First-principles data

| formula | symmetry | system | functional | result |
|---|---|---|---|---|
| Cu4Si5S8 | I-4m2 | - | HSE06 | E_f -0.47 eV per atom |
| chalcopyrite magnesium germanium diphosphide | - | - | r2SCAN | ν of the strongest IR band 375 cm-1; highest infrared intensity among the vibrational modes 735 km/mol; summed IR intensity ΣI_IR 1498 km/mol; maximum polar LO phonon wavenumber 419 cm-1 |
| Mg6SnO8 | Fm-3m | - | HSE06 | optical permittivity ε_opt 3.03; RI 1.74; double refraction 0.000; normal-incidence reflectivity from ε∞ 0.073; αel 15.0 Å³ per formula unit |
| Sr2Sn(OH)8 | P21/c | (0 0 1)-oriented surface, outermost layer half a layer of O4H2, subsurface 2 H, from the bulk band edges | HSE06 | valence band maximum below the vacuum level 7.30 eV |